Q: What does DFT-r2SCAN give for Sr6Ag3Al2Sn (C2)?
A: The avg. distance from Al to its 2 NNs is 2.685 Å and the avg. distance from Sn to its 2 NNs is 2.904 Å.